DFT-r2SCAN gives Rb2Ba2O3 (C2/m) a volume of the unit cell (14 atoms) of 361.9 Å³.

DFT-HSE06 gives Pb5SnSe6 (P-3m1) a volume of the unit cell of 348.4 Å³ and a number of atoms in the cell of 12.

DFT-HSE06 predicts that Cs2CaH2F2 (I4/mmm) has a volume of the unit cell of 321.9 Å³ and a number of atoms in the cell of 14.

vdW-DF-cx predicts that B2 RuGa (Pm-3m) has a volume of the unit cell (2 atoms) of 26.92 Å³.

DFT-r2SCAN gives BaLaNbVO6 (Pccm) a volume of the unit cell of 522.0 Å³ and a number of atoms in the cell of 40.

MACE-MPA-0 (machine-learned potential) predicts that SrNi2P2 (I4/mmm) has a volume of the unit cell (Z = 2) of 171.1 Å³.

Stillinger-Weber (force field) predicts that CdHgZn2Te3Se (Pm) has a volume of the unit cell (8 atoms) of 235.8 Å³ and a volume per atom of 29.48 Å³.

r2SCAN+rVV10 gives Cs5As6F (P-6m2) a volume of the unit cell of 457.0 Å³ and a number of formula units Z of 1.

DFT-r2SCAN predicts that WCo3B2 (P6/mmm) has a volume of the unit cell of 56.40 Å³ and a number of atoms in the cell of 6.

DFT-PBE predicts that SiGeO4 (Cmmm) has a volume of the unit cell of 105.4 Å³ and a number of atoms in the cell of 12.

DFT-r2SCAN gives ScGaAl2S6 (R3) a volume of the unit cell (hexagonal axes, 30 atoms) of 553.0 Å³.

HSEsol predicts that Cs12Pb11CuBr24Cl12 (P-1) has a volume of the unit cell (60 atoms) of 2145 Å³.

DFT-r2SCAN predicts that rock-salt TaC (Fm-3m) has a volume of the unit cell of 88.89 Å³, a number of formula units Z of 4 and a volume per atom of 11.11 Å³.

MACE-MPA-0 (machine-learned potential) gives Zn2SnO4 (I-42m) a volume of the unit cell of 208.7 Å³ and a number of formula units Z of 2.

DFT-HSE06 gives GeIrO4 (Cmmm) a volume of the unit cell of 119.8 Å³ and a number of atoms in the cell of 12.

DFT-r2SCAN predicts that PdMn (P4/mmm) has a volume of the unit cell of 29.81 Å³ and a number of formula units Z of 1.

PBE+D3(BJ) predicts that 2H-tungsten diselenide has a volume of the unit cell of 119.1 Å³ and a number of atoms in the cell of 6.

DFT-r2SCAN predicts that BiMgAtO6 (P312) has a volume of the unit cell (9 atoms) of 122.9 Å³ and a volume per atom of 13.66 Å³.

DFT (LDA) gives FeCoPt2B4 (Pm) a volume of the unit cell (8 atoms) of 72.57 Å³ and a volume per atom of 9.072 Å³.

optB86b-vdW gives CdPd5As (P4/mmm) a volume of the unit cell of 113.4 Å³ and a number of formula units Z of 1.

DFT-r2SCAN gives Ca3PbN (Pm-3m) a volume of the unit cell (5 atoms) of 118.0 Å³ and a volume per atom of 23.59 Å³.

WC gives In5As3Sb2 (Imm2) a volume of the unit cell of 620.2 Å³ and a number of formula units Z of 2.

PET-MAD-S 1.6+D3(BJ) (machine-learned potential) gives Cs2TiBrI4Cl (Cm) a volume of the unit cell (18 atoms) of 694.5 Å³.

DFT-r2SCAN predicts that SrScPt2Zn (F222) has a volume of the unit cell of 424.0 Å³ and a number of atoms in the cell of 20.